Simulation summary

1. CuAu-ordered InGaSb₂ (space group #115): r2SCAN volume of the unit cell 127.8 Å³, number of formula units Z 1
2. NaGdZnS₃ (space group #63): PBE volume of the unit cell 560.6 Å³, number of formula units Z 4
3. ScPdCu₂Ni₂ (space group #44): AM05 volume of the unit cell (12 atoms) 153.3 Å³
4. AgScTe2 (space group P-4m2): LDA volume of the unit cell (4 atoms) 126.8 Å³, volume per atom 31.70 Å³
5. BaNbMnBi₂ (space group #119): PBEsol volume of the unit cell (Z = 2) 270.1 Å³
6. Ni5GaAs (space group P4/mmm): r2SCAN volume of the unit cell 83.30 Å³, number of atoms in the cell 7
7. SrZn₂ (space group #212): r2SCAN volume of the unit cell 301.7 Å³, number of formula units Z 4
8. Pb₂CdTe₃ (space group #164): PET-OMat-S (machine-learned potential) volume of the unit cell 199.0 Å³, number of atoms in the cell 6